Q: What does MACE-MPA-0 (machine-learned potential) give for Lu6Al2O in Fm-3m, No. 225?
A: The volume of the unit cell is 813.9 Å³ and the number of atoms in the cell is 36.

Task: estimate the HSEsol result for VHg2 in I4/mmm.
Answer: unit-cell volume (Z = 2) 107.9 Å³

Q: What does r2SCAN meta-GGA give for ScPtZn2 in Pmmn, No. 59?
A: The unit cell volume is 124.6 Å³, the number of atoms in the cell is 8 and the volume per atom is 15.58 Å³.

Task: estimate the r2SCAN meta-GGA result for Na3ScF2I4 in I4/mmm, No. 139.
Answer: cell volume 873.0 Å³, number of atoms in the cell 20 and volume per atom 43.65 Å³

Task: estimate the HSE06 hybrid DFT result for CaScCu2Pb2 in P-3m1.
Answer: unit-cell volume 134.3 Å³, number of formula units Z 1 and volume per atom 22.39 Å³

Q: What does DFT (PBE) give for HoTiSi in P4/nmm?
A: The unit cell volume (6 atoms) is 122.1 Å³.

Q: What does r²SCAN+rVV10 give for germanium dibromide in P-3m1, No. 164?
A: The unit-cell volume is 87.05 Å³, the number of atoms in the cell is 3 and the volume per atom is 29.02 Å³.

Task: estimate the r²SCAN+rVV10 result for Hf9Os7Hg2Bi2 in P4mm, No. 99.
Answer: unit-cell volume 385.2 Å³ and number of atoms in the cell 20